* SrCa₃Ti₄O₁₂ (Pm), conduction-band electrons: HSE06 + SOC highest power factor over relaxation time (300 K) 21 ×10¹⁰ W/(m K² s), highest power factor over relaxation time (600 K) 58 ×10¹⁰ W/(m K² s), highest power factor over relaxation time (900 K) 93 ×10¹⁰ W/(m K² s)
* Lu₃Pd₄ (R3̄): r²SCAN absorption of a small sphere in water (400 to 700 nm) 24 μm²/μm³, absorption of a small sphere in water (700 to 1350 nm) 5.1 μm²/μm³
* amorphous C60H40 at 1.737 g/cm³: r²SCAN+rVV10 (remark: a learned potential made the glass) Cahill-Pohl minimum thermal conductivity at 300 K 1.8 W/(m K), Cahill-Pohl minimum thermal conductivity at high temperature 2.7 W/(m K), longitudinal speed of sound 8.80 km/s, transverse speed of sound 4.73 km/s
* Ni₂ZnSn₄ (R3̄m): PET-OMat-S (machine-learned potential) elastic constant C44 36.27 GPa, Poisson's ratio (Hill average) 0.306, longitudinal speed of sound in a polycrystal 3.927 km/s, transverse speed of sound in a polycrystal 2.076 km/s, elastic Debye temperature 254.2 K
* Eu2Si (Pnma): r²SCAN permittivity at 633 nm (ε1) 10, permittivity at 633 nm (ε2) 15
* BaGeO₃ (P1̄): r²SCAN mean Bader basin volume (Ba) 26.2 Å³, mean Bader basin volume (Ge) 8.6 Å³, mean Bader basin volume (O) 18.5 Å³
* CsSb₂ (C2/m): r²SCAN + SOC valence spin splitting 0.00 meV, valence spin splitting coefficient α 0.00 eV Å, conduction spin splitting 0.00 meV, conduction spin splitting coefficient α 0.00 eV Å
* FeH₂Br₅ (P2₁/m): r²SCAN+U+rVV10 volume 29.1 Å³ per atom